| Formula | Symmetry | Case | Method | Remark | Result |
|---|---|---|---|---|---|
| GeIrY2 | #11 | - | r2SCAN | - | Im ε_inter at ħω = 3 eV 10; Im ε_inter at ħω = 5 eV 7.9 |
| LaY3O6 | Ia-3 | electrons | r2SCAN + SOC | - | Seebeck coefficient S at T = 900 K and doping concentration 1e+18 cm⁻³ -689 uV/K; Seebeck coefficient S at T = 900 K and doping concentration 1e+19 cm⁻³ -491 uV/K; Seebeck coefficient S at T = 900 K and doping concentration 1e+20 cm⁻³ -302 uV/K; Seebeck coefficient S at T = 900 K and doping concentration 1e+21 cm⁻³ -145 uV/K |
| AlGaSe5Sr2 | #36 | strontium-site lithium (Li_{Sr}), Wyckoff position 4a (0, 0.12, 0) | r2SCAN+rVV10 with HSE06 band edges | further charges may be stable | emission linewidth at 300 K for electron capture by the 0 charge state 0.49 eV |
| B6HfMg7O18 | #148 | - | r2SCAN | - | heat of formation -2.90 eV per atom |
| Nb2S11Tl4 | #2 | - | r2SCAN-L | - | calculated min. direct gap 1.38 eV |
| Ag6F8Zn | #148 | - | r2SCAN | - | heat of formation -1.43 eV per atom |
| ZnPtCl6 | C2 | - | r2SCAN+rVV10 | - | heat of formation -0.99 eV per atom |
| Rh3Te2 | Cmcm | - | r2SCAN | - | density of states at the Fermi level with spin-orbit coupling 0.63 per eV per atom |